- TiSi₃₉C₄₀ (#6): HSE06 hybrid DFT unit cell volume 828.0 Å³, number of formula units Z 1
- H₄MnO₂Cl₂ (#12): DFT (PBEsol) (remark: not the ground state) unit cell volume 230.9 Å³, number of formula units Z 2
- Cs₂LuAgI₆ (#225): revPBE+D3(BJ) unit cell volume (40 atoms) 1716 Å³
- RbLi₂FeF₆ (#148): r2SCAN+U unit cell volume (hexagonal axes, Z = 3) 443.1 Å³